First-principles data

| compound | symmetry | case | method | result | measured |
|---|---|---|---|---|---|
| YScGaN3 | P3m1 | - | PBEsol | lowest ω_opt(Γ) (< 0 if imaginary) 93.50 cm⁻¹; average ε_∞ 9.849; mean κ_lat (T = 300 K) 5.253 W/mK; κ_L perpendicular to c at 300 K 5.814 W/mK; κ_ph ∥ c at 300 K 4.130 W/mK; mean phonon thermal conductivity κ_ph at 300 K, excluding phonon-isotope scattering 5.263 W/mK | - |
| Cu2O | Pn-3m | +1% biaxial strain in the (001) plane | PBEsol | lowest ω_opt(Γ) (< 0 if imaginary) 64.12 cm⁻¹ | - |
| anhydrous magnesium chloride | Pnnm | - | r²SCAN | lowest ω_opt(Γ) (< 0 if imaginary) 59.38 cm⁻¹ | - |
| InAl2N3 | I-4m2 | biaxially strained by -4.5% in the (001) plane | PBEsol | lowest ω_opt(Γ) (< 0 if imaginary) 140.5 cm⁻¹; mean κ_lat (T = 300 K) 102.9 W/mK; κ_L perpendicular to c at 300 K 130.8 W/mK; mean phonon thermal conductivity κ_ph at 300 K, excluding phonon-isotope scattering 103.5 W/mK | - |
| AlNbC | R3m | - | PBEsol | lowest ω_opt(Γ) (< 0 if imaginary) 266.3 cm⁻¹; e-ph resistivity at 300 K (I ∥ ab) 14.63 μΩ cm; phonon-limited resistivity along the c axis at 300 K 24.07 μΩ cm; electron-phonon interaction constant lambda 0.251; electron mean free path λ (300 K) 11.97 nm | - |
| KMoO4 | I41/a | - | PET-OMat-S (machine-learned potential) | lowest ω_opt(Γ) (< 0 if imaginary) -132.2 cm⁻¹ | - |
| 2H-LiNbS2 | P63/mmc | -0.5% uniaxial strain along [0001] | PBEsol | lowest ω_opt(Γ) (< 0 if imaginary) 62.91 cm⁻¹; mean κ_lat (T = 300 K) 15.97 W/mK; κ_L perpendicular to c at 300 K 21.86 W/mK; κ_ph ∥ c at 300 K 4.191 W/mK; mean phonon thermal conductivity κ_ph at 300 K, excluding phonon-isotope scattering 16.24 W/mK | - |
| 2H-AgGaO2 | P63/mmc | - | PBEsol | lowest ω_opt(Γ) (< 0 if imaginary) 37.09 cm⁻¹; mean κ_lat (T = 300 K) 22.48 W/mK; κ_L perpendicular to c at 300 K 20.01 W/mK; κ_ph ∥ c at 300 K 27.43 W/mK; mean phonon thermal conductivity κ_ph at 300 K, excluding phonon-isotope scattering 22.78 W/mK | - |
| Ca2VPtO6 | C2/m | - | PET-OMat-S (machine-learned potential) | lowest ω_opt(Γ) (< 0 if imaginary) -80.34 cm⁻¹ | - |
| delafossite CuRhO2 | - | - | MACE-MPA-0 (machine-learned potential) | lowest ω_opt(Γ) (< 0 if imaginary) 119.4 cm⁻¹ | - |
| CaAl2Si2-type BaMg2As2 | P-3m1 | - | PBEsol | lowest ω_opt(Γ) (< 0 if imaginary) 91.49 cm⁻¹; mean κ_lat (T = 300 K) 5.728 W/mK; κ_L perpendicular to c at 300 K 6.089 W/mK; κ_ph ∥ c at 300 K 5.005 W/mK; mean phonon thermal conductivity κ_ph at 300 K, excluding phonon-isotope scattering 5.798 W/mK | - |
| otavite (CdCO3) | R-3c | +1.5% biaxial strain in the (0001) plane | PBEsol | lowest ω_opt(Γ) (< 0 if imaginary) 91.48 cm⁻¹; average ε_∞ 3.413; long-wavelength index of refraction (isotropic average) 1.847; refractive index difference n_e − n_o -0.274 | unstrained CdCO3 (otavite, calcite type, R-3c): refractive index 1.851 (at 589 nm, in the basal plane) |